Calculated properties

At the TM level, GaPdRuTi in I-4m2 shows a unit cell volume (Z = 2) of 114.1 Å³. According to SCAN0, SnZn3Te4 in I-42m has a unit cell volume of 511.4 Å³, a number of atoms in the cell of 16 and a volume per atom of 31.96 Å³. At the HSE06 level, SrLiP in P-6m2 shows a unit cell volume of 67.02 Å³ and a number of formula units Z of 1. At the HSE06 level, CrTaC in P3m1 shows a unit cell volume (3 atoms) of 34.80 Å³ and a volume per atom of 11.60 Å³. At the r2SCAN+rVV10 level, BiAu3Y3Sb3 in R3c shows a unit cell volume (hexagonal axes) of 1461 Å³, a number of formula units Z of 6 and a volume per atom of 24.35 Å³. According to SevenNet-l3i5 (machine-learned potential), ZnPt5Se in P4/mmm has a unit cell volume of 113.8 Å³ and a number of formula units Z of 1. According to r2SCAN, Tb2GeTe in R-3m has a unit cell volume (hexagonal axes, 12 atoms) of 334.3 Å³. According to MACE-MPA-0 (machine-learned potential), Ba5Sb2OS in P4/mmm has a unit cell volume (9 atoms) of 336.9 Å³ and a volume per atom of 37.44 Å³. At the PET-OMat-S (machine-learned potential) level, Pt3PdTi4Ge4 in P-43m shows a unit cell volume of 214.0 Å³ and a number of atoms in the cell of 12. At the PBEsol level, SnHfSr2O6 in Fm-3m shows a unit cell volume (40 atoms) of 542.4 Å³. At the MACE-MPA-0 (machine-learned potential) level, AuSi2P3 in Imm2 shows a unit cell volume (Z = 2) of 232.3 Å³. At the PBEsol level, Sc4YN5 in R-3m shows a unit cell volume (hexagonal axes) of 353.7 Å³ and a number of atoms in the cell of 30. According to PBE, ZrRu2CaO6 in R32 has a unit cell volume (hexagonal axes) of 339.7 Å³ and a number of atoms in the cell of 30. At the r2SCAN level, Sc5Sn2Bi2 in Cmce shows a unit cell volume (36 atoms) of 892.4 Å³. According to rev-vdW-DF2, GST124 in R3m has a unit cell volume (hexagonal axes, Z = 3) of 654.6 Å³. According to r2SCAN, Mg5Pt6Ag in Immm has a unit cell volume of 373.7 Å³, a number of atoms in the cell of 24 and a volume per atom of 15.57 Å³. At the r2SCAN+U level, NiY2BaO5 in Immm shows a unit cell volume (18 atoms) of 246.6 Å³. At the r2SCAN level, Ga2AlN3 in Cc shows a unit cell volume (Z = 4) of 266.0 Å³. According to r2SCAN+rVV10, HgSe6Br2 in C2/m has a unit cell volume of 496.4 Å³, a number of atoms in the cell of 18 and a volume per atom of 27.58 Å³. According to HSE06, MgS2 in Pa-3 has a unit cell volume of 227.0 Å³ and a number of formula units Z of 4. According to r2SCAN, Cu2TiP2 in P-3m1 has a unit cell volume (5 atoms) of 71.20 Å³. At the GFN1-xTB (tight binding) level, InB4P3N2 in R3m shows a unit cell volume (hexagonal axes) of 353.9 Å³ and a number of atoms in the cell of 30. At the PBE level, CdMn4O8 in C2/m shows a unit cell volume of 326.1 Å³ and a number of atoms in the cell of 26. At the PET-OMat-S+D3(BJ) (machine-learned potential) level, Ga3PSb2 in Imm2 shows a unit cell volume (Z = 2) of 307.5 Å³.